Simulation summary

Task: estimate the HSE06+BSE result for C10H14O4Pt (P-1) (-2.4% biaxial strain in the (001) plane).
Answer: lowest bright exciton energy 2.893 eV